[DFT (r2SCAN)] SrPd₉Sb₂P₃ (#189): cell volume = 268.5 Å³, number of atoms in the cell = 15
[PET-OMat-S (machine-learned potential)] Hf2Ti4PdSb (Pm): volume of the conventional unit cell = 146.7 Å³, number of atoms in the cell = 8
[r2SCAN+rVV10] Rb₅TlSe₄ (#11): volume of the conventional unit cell = 735.4 Å³, number of atoms in the cell = 20, volume per atom = 36.77 Å³
[hybrid DFT (HSE06)] BeGeAs₂ (#29): unit-cell volume = 630.4 Å³, number of atoms in the cell = 32
[PBE0] BiAl(BO3)2 (R-3): unit cell volume (hexagonal axes) = 305.1 Å³, number of formula units Z = 3
[PET-OMAD-S (machine-learned potential)] zinc-blende BP (F-43m): conventional cell volume (Z = 4) = 92.28 Å³
[SevenNet-0 (machine-learned potential)] HfNiAgAl (F-43m): unit cell volume (16 atoms) = 260.4 Å³
[DFT (r2SCAN)] ScHfFe₆ (#187): unit cell volume = 337.2 Å³, number of formula units Z = 3
[DFT (r2SCAN)] LiSrBr₃ (#63): cell volume (Z = 4) = 539.4 Å³, volume per atom = 26.97 Å³
[DFT (r2SCAN)] Sc6S (P-31m): volume of the conventional unit cell (7 atoms) = 166.8 Å³
[DFT (LDA)] Mg₂ZnCd₂O₅ (#44): unit cell volume = 263.3 Å³, number of atoms in the cell = 20
[PBE0] SrMgHf₇O₁₆ (#1): conventional cell volume (Z = 1) = 308.5 Å³